DFT results

## intermetallic MgCd2Sc6Pb3 (#12)
DFT (r2SCAN) results
density of states within about 0.4 eV of the Fermi level: 0.917 states/eV per atom
shear modulus (Hill average): 32.87 GPa
Young's modulus (Hill average): 84.71 GPa
Poisson's ratio (Hill average): 0.289
longitudinal speed of sound in a polycrystal: 3.999 km/s
transverse speed of sound in a polycrystal: 2.179 km/s